Calculated properties

formula & symmetry & functional & volume of the unit cell (hexagonal axes) [Å³] & number of atoms in the cell & volume per atom [Å³] \\
\hline
rhombohedral Cu6AlTa7O22 & R-3 & r2SCAN+U & 1231 & 108 & 11.40 \\